Simulation summary

[PET-OMat-S (machine-learned potential)] Ti2Si (I4/mcm): total-energy difference E − E_P-62m = -26.43 meV/atom